## L12 NbRu3
r2SCAN meta-GGA results
bulk modulus: 288 GPa

## 4H-SiC, at 5 GPa
GFN1-xTB (tight binding) results
calculated band gap: 2.41 eV
measured: SiC (4H, P63mc) at ambient pressure: band gap 3.26 eV (300 K)

## T′-Nd2CuO4 (I4/mmm), at 600 K
r2SCAN meta-GGA results
lattice thermal conductivity: 3.7 W/(m K)
isotopically pure lattice thermal conductivity: 3.7 W/(m K)
lattice thermal conductivity in 100 nm grains: 3.1 W/(m K)
lattice thermal diffusivity: 1.3 mm²/s
isochoric heat capacity: 2.89 MJ/(m³ K)
heat capacity weighted anharmonic linewidth percent of frequency: 6.0

## Sc2Ni2Si (#71), (001) in-plane biaxial strain of -2.25%
HSE06 hybrid DFT results
lowest optical phonon at the zone centre (negative if imaginary): 166.1 cm⁻¹

## CaPd(BO3)2 (#148), for T = 600 K
r2SCAN meta-GGA results
median speed (heat carriers along the worst direction): 2.5 km/s
median lifetime (heat carriers along the worst direction): 7.6 ps

## Zr2N2Te (P63/mmc), -2% biaxial strain in the (0001) plane
HSE06 hybrid DFT results
volume: 16.1 Å³ per atom

## Ta2Nb5Pd2 (P-1)
r2SCAN meta-GGA results
quadrupole coupling size (Pd): 41.7 MHz
highest NQR line (Pd): 11.6 MHz

## Sn3(P2O7)2 (#2)
r²SCAN+rVV10 results
electron mass (along a): 0.74 m_e
electron mass (at 2° from the normal to the ac plane): 9.0 m_e
electron mass (normal to the ab plane): 29 m_e

## Ag4CdSi2S7 (#9)
r²SCAN with HSE06 band edges results
p type limit above valence band: 0.33 eV
n type limit below conduction band: 1.34 eV

## YF3 (P63/m)
r2SCAN meta-GGA results
shear modulus: 38.0 GPa
Young's modulus: 97.8 GPa
Poisson ratio: 0.29
density: 4.54 g/cm³
hydrostatic bulk modulus: 73.6 GPa
universal anisotropy index: 1.0
measured: YF3 (Pnma): density 5.069 g/cm³

## Ag3Te (C2/m), neutral Ag vacancy (site 2 of 3), 32-atom cell
DFT (PBEsol) results
mean outward shift of the defect site's first shell of neighbours: -0.023 Å
largest shift of a host atom: 0.142 Å

## CsB3O5 (#19), at the r2SCAN geometry
HISS results
calculated band gap: 8.11 eV
measured: optical gap 7.42 eV (absorption edge)

## Ag2MgSnS4 (#82)
r²SCAN + SOC results
remark: The undoped crystal's own electrons and holes change the coefficient by 10 μV/K or more up to 10¹⁸ per cm³ at 900 K, and the second set's often at heavier doping and lower temperature too. Those values hang on the gap, and on giving electrons and holes the same relaxation time. r2SCAN usually makes a gap too narrow. HSE06 gives these bands a gap of 1.94 eV
undoped Seebeck coefficient with scattering by density of states (900 K): -682 μV/K

## Hf4AuSiC2 (#187)
r2SCAN meta-GGA results
states at the Fermi level per eV per atom of its element (Hf 5d): 0.59
states at the Fermi level per eV per atom of its element (Au 5d): 0.093
states at the Fermi level per eV per atom of its element (Si 3p): 0.18
states at the Fermi level per eV per atom of its element (C 2p): 0.091

## BaPb2MnBr8 (#10)
r²SCAN+U+rVV10 results
electron mass (along b): 0.41 m_e
electron mass (along c): 0.95 m_e
electron mass (normal to the bc plane): 3.3 m_e

## Cd2MgZn3S2Se4 (#1)
HSE06 hybrid DFT results
volume: 24.4 Å³ per atom

## NaMgSb (#129), free holes
r²SCAN + SOC results
Seebeck coefficient at 600 K (doping 1e+18 per cm³): 616 μV/K
Seebeck coefficient at 600 K (doping 1e+19 per cm³): 421 μV/K
Seebeck coefficient at 600 K (doping 1e+20 per cm³): 246 μV/K
Seebeck coefficient at 600 K (doping 1e+21 per cm³): 104 μV/K

## Ru3O8 (#14)
r²SCAN+U results
largest atomic moment: 1.23 μB
magnetisation: 0.00 T
size of the spin polarisation at Fermi level: 0.00 %

## AgScSeS (#160)
r²SCAN shifted to the HSE06 gap results
refractive index at 589 nm (across c): 3.01
refractive index at 589 nm (along c): 3.03

## CuHg2BS4 (I-4)
HSE06 + SOC results
undoped Seebeck coefficient (900 K): -474 μV/K

## Al2Te5 (#36)
r²SCAN+rVV10 and r²SCAN results
elastic constant (C44): 9.1 GPa
elastic constant (C55): 6.7 GPa
elastic constant (C66): 17.1 GPa

## B2 NpAs
DFT (PBEsol) results
formation energy: -0.35 eV per atom

## Sc0.7Al0.3O1.5/InSb heterojunction
dielectric-dependent PBE0 results
remark: a learned potential made the glass; this method failed its lab check
calculated insulator gap: 6.298 eV

## PbCeTeO6 (#163)
HSE06 hybrid DFT results
calculated band gap: 2.83 eV